Simulation summary

At the r²SCAN+rVV10 level, Sr2CoB2O6 in C2/m (remark: not the ground state) shows a highest spin magnetic moment among all atomic sites of 2.648 Bohr magnetons.
According to r²SCAN + SOC, holes in LiH2AsO4 in Pna21 (remark: The holes are so heavy that they may hop rather than move in bands, which the calculation assumes) has a S at carrier concentration 1e+18 cm⁻³ and T = 600 K of 862 uV/K, a S at carrier concentration 1e+19 cm⁻³ and T = 600 K of 664 uV/K, a S at carrier concentration 1e+20 cm⁻³ and T = 600 K of 466 uV/K and a S at carrier concentration 1e+21 cm⁻³ and T = 600 K of 267 uV/K.
According to r²SCAN+rVV10, borane-ammonia complex in Cmc21 has a phonon cutoff frequency of 3497 1/cm, a highest LO phonon frequency at Γ of 3497 1/cm, a ⟨ωph⟩ of 1319 1/cm, a Debye temperature from the mean phonon frequency of 2531 K, a largest phonon band gap of 929 1/cm and an E_ZPE of 245.4 meV atom⁻¹.
According to WC, BaAuIn2Si in I4mm has a theoretical VBM–CBM gap of 0.0 eV.
According to r2SCAN, Pd2Au5Ga in Pbam has an unsigned quadrupole coupling constant (QCC) of Ga of 30.5 MHz and a position of the highest-frequency peak in the gallium NQR spectrum of 15.7 MHz.
According to r2SCAN, Ti3PdC2 in P63/mmc has a CIELAB lightness of 77, an a* of 2, a CIELAB b* of 7 and a C* (CIELAB color) of 7.
At the r²SCAN+rVV10 level, Ag in an interstitial position in Hg2GeTe4 in I-4 shows a relaxation volume of one Ag interstitial of 36.7 Å3 and a M_tot(host cell + one Ag atom) − M_tot(host cell) of 0.00 Bohr magnetons.
At the rev-vdW-DF2 level, Sn2O3H2 in R-3 shows an absorption edge at α = 10 μm⁻¹ of 3.017 eV, a reflectance at 589 nm of 17.11 %, an optical constant n at 589 nm of 2.394, an imaginary part of the refractive index at 589 nm of 0.183, an optical constant n at 193 nm of 2.010 and an imaginary part of the refractive index at 193 nm of 1.040.